[DFT-PBEsol] SrNi2Si2 (I4/mmm, No. 139), -3.6% biaxial strain in (001), no Poisson relaxation: lowest ω_opt(Γ) (< 0 if imaginary) = 156.5 cm^-1
[DFT-r2SCAN] Cs2GeCl5Br (I4mm, No. 107), uniaxially strained by +1.6% along [110]: lowest ω_opt(Γ) (< 0 if imaginary) = 46.56 cm^-1